Simulation summary

monoclinic Y$_{2}$Sc$_{3}$N$_{5}$ (yttrium scandium nitride) (C2/m)
functional: PET-OMAD-S (machine-learned potential)
cell volume V: 248.7 Å³
number of formula units Z: 2

triclinic C$_{14}$H$_{14}$N$_{4}$Se$_{6}$ (P-1)
functional: HSE06+D3(BJ)
unit cell volume: 412.7 Å³
number of formula units Z: 1
volume per atom: 10.86 Å³

rhombohedral Zr$_{2}$Zn$_{7}$ intermetallic (R-3m)
functional: DFT (r2SCAN)
unit-cell volume (hexagonal axes, 54 atoms): 849.4 Å³
volume per atom: 15.73 Å³

orthorhombic Ru$_{2}$Mn$_{2}$YLaP$_{4}$ (C222)
functional: hybrid DFT (HSE06)
volume of the unit cell (Z = 2): 309.8 Å³

tetragonal Mg$_{3}$Li$_{2}$Ge$_{2}$Se$_{8}$ (P-4)
functional: DFT (r2SCAN)
cell volume: 376.2 Å³
number of formula units Z: 1
volume per atom: 25.08 Å³

Ti2Os3RuSi2 (Pn-3m)
functional: PET-OMAD-S (machine-learned potential)
unit cell volume (Z = 2): 212.8 Å³
volume per atom: 13.30 Å³

tetragonal Hf$_{5}$Si$_{3}$ (hafnium silicide) (I4/mcm)
functional: DFT (r2SCAN)
volume of the conventional unit cell (32 atoms): 581.8 Å³
volume per atom: 18.18 Å³

Hf2Si (I4/mcm)
functional: DFT (r2SCAN)
unit-cell volume: 222.4 Å³
number of formula units Z: 4

orthorhombic CaAuIn$_{4}$ intermetallic (Cmcm)
functional: DFT (r2SCAN)
unit cell volume: 589.0 Å³
number of formula units Z: 4
volume per atom: 24.54 Å³

monoclinic HfZrTi$_{2}$S$_{8}$ (hafnium zirconium titanium sulfide) (C2/m)
functional: rVV10
unit cell volume: 510.7 Å³
number of formula units Z: 2

tetragonal Ca$_{2}$AuIn$_{8}$ intermetallic (P4/mmm)
functional: DFT (r2SCAN)
volume of the unit cell: 276.8 Å³
number of formula units Z: 1

hexagonal LiB$_{3}$ (lithium boride) (P6/mmm)
functional: DFT (r2SCAN)
conventional cell volume (Z = 6): 249.4 Å³
volume per atom: 10.39 Å³

triclinic AgBi$_{11}$Ta$_{4}$O$_{28}$ (silver bismuth tantalum oxide) (P1)
functional: hybrid DFT (HSE06)
unit cell volume (Z = 1): 656.5 Å³

BaSrTi2O6 (P4/mmm)
functional: DFT (PBE)
volume of the conventional unit cell: 126.4 Å³
number of atoms in the cell: 10
volume per atom: 12.64 Å³

SnSiC2 (P-4m2)
functional: DFT-LDA
unit-cell volume: 50.39 Å³
number of formula units Z: 1

orthorhombic ordered In$_{0.4}$Ga$_{0.6}$P$_{0.4}$As$_{0.6}$ (Imm2)
functional: CHGNet 0.3.0 (machine-learned potential)
conventional cell volume (20 atoms): 491.4 Å³

Y4As3Sb (Cmmm)
functional: DFT (r2SCAN)
cell volume: 415.7 Å³
number of formula units Z: 2

TiNbCo6 (P-6m2)
functional: DFT (PBEsol)
remark: doubtful
volume of the conventional unit cell (8 atoms): 91.38 Å³

cubic BeHg$_{3}$S$_{4}$ (beryllium mercury sulfide) (P-43m)
functional: DFT (r2SCAN)
cell volume: 180.8 Å³
number of formula units Z: 1
volume per atom: 22.60 Å³

orthorhombic CsCuSe$_{4}$ (cesium copper selenide) (P2$_{1}$2$_{1}$2$_{1}$)
functional: DFT (r2SCAN)
unit cell volume (24 atoms): 726.2 Å³

4H-germanium
functional: TPSS
cell volume (8 atoms): 190.0 Å³

monoclinic Ge$_{3}$Si$_{4}$C$_{3}$ (Cm)
functional: DFT (PBEsol)
unit cell volume: 282.3 Å³
number of formula units Z: 2

cubic SnOSe (P2$_{1}$3)
functional: DFT (PBEsol)
unit-cell volume: 205.5 Å³
number of formula units Z: 4

orthorhombic Li$_{4}$MoFe$_{3}$P$_{4}$ (lithium molybdenum iron phosphide) (Amm2)
functional: DFT (PBE)
cell volume V: 338.5 Å³
number of atoms in the cell: 24

monoclinic K$_{2}$Sr$_{3}$Br$_{8}$ (potassium strontium bromide) (C2/m)
functional: r2SCAN+rVV10
volume of the conventional unit cell: 1030 Å³
number of atoms in the cell: 26

tetragonal CdZn$_{4}$Te$_{5}$ (cadmium zinc telluride) (I-4m2)
functional: PET-OMAD-S (machine-learned potential)
cell volume: 583.6 Å³
number of formula units Z: 2

orthorhombic Ti$_{4}$Bi$_{2}$NaKO$_{12}$ (Amm2)
functional: hybrid DFT (HSE06)
cell volume V: 524.0 Å³
number of formula units Z: 2
volume per atom: 13.10 Å³

CoIn8 (P-62m)
functional: DFT (PBEsol)
cell volume V: 205.2 Å³
number of formula units Z: 1
volume per atom: 22.80 Å³

tetragonal Pd$_{4}$Zn$_{2}$CdSn intermetallic (P4/mmm)
functional: hybrid DFT (HSE06)
conventional cell volume (8 atoms): 127.1 Å³
volume per atom: 15.89 Å³

Sc4SnN3 (P63/mmc)
functional: DFT (r2SCAN)
unit cell volume (Z = 2): 225.3 Å³
volume per atom: 14.08 Å³

orthorhombic Mg$_{4}$SnSe$_{5}$ (magnesium tin selenide) (Imm2)
functional: DFT (PBEsol)
cell volume V: 559.8 Å³
number of formula units Z: 2

monoclinic AgAl$_{5}$ intermetallic (P2/m)
functional: DFT (PBE)
unit cell volume (Z = 1): 100.4 Å³